First-principles data

At the DFT-r2SCAN level, BIn₂Pt₂Rh₄ (I4/mmm) shows an E_f of -0.44 eV atom⁻¹.

At the r2SCAN shifted to the HSE06 gap level, GaPaSnO6 (P-31c) shows a refractive index for 589 nm light polarised normal to the c axis of 2.03 and a n_c(589 nm) of 2.02.

According to HISS, Ni6Zn2N (Fm-3m) has a computed E_gap of 0.00 eV.

At the DFT-r2SCAN level, CuGa₂LaMg (I4̄m2) shows a DOS at the Fermi level of 0.42 per eV per atom.

According to r2SCAN+rVV10, the (20-1) surface of TlNbI3Br2Cl (Cc) has a surface energy of 0.19 J m-2.

According to r2SCAN+rVV10, AgBa₂HfSe₅ (Cmc2₁) has an average volume per atom of 27.8 Å³/atom.

At the OFR2 level, Ba₂Pd₂Pt₂Sb₃ (I4̄m2) shows a computed E_gap of 0.00 eV.

At the HSE06 + SOC level, conduction-band electrons in Al₂S₅SeZn₃ (R3) shows a Seebeck coefficient at room temperature and a carrier concentration of 1e+18 cm⁻³ of -305 μV/K, a Seebeck coefficient at room temperature and a carrier concentration of 1e+19 cm⁻³ of -129 μV/K and a Seebeck coefficient at room temperature and a carrier concentration of 1e+20 cm⁻³ of -36 μV/K.

According to r2SCAN+rVV10, Pb (001)/ZrC (110) has a metal–substrate distance of 2.04 Å.

According to DFT (LDA), Se₃Y₂ (P3̄m1) (+2.25% [11̄00]/[0001] shear strain) has a strong-absorption onset (α = 10 μm⁻¹) of 2.083 eV, a 589 nm reflectivity of 34.28 %, a n(589 nm) of 3.757, an extinction coefficient κ (λ = 589 nm) of 0.487, a n(193 nm) of 1.690 and an extinction coefficient κ (λ = 193 nm) of 2.237.

According to DFT-r2SCAN, AuNiTiZn (F4̄3m) has an ε′(633 nm) of 3.3 and an imaginary relative permittivity (2nk) at 633 nm of 21.

At the r2SCAN+U level, Na₂NpO₆Sr₂ (C2/m) shows an E above hull of 86 meV/atom and a mass density of 4.91 g/cm^3.